AgZn2F5 in Cmcm, electrons / r2SCAN + SOC / S (600 K, doping 1e+18 cm⁻³) -486 uV/K / S (600 K, doping 1e+19 cm⁻³) -290 uV/K / S (600 K, doping 1e+20 cm⁻³) -118 uV/K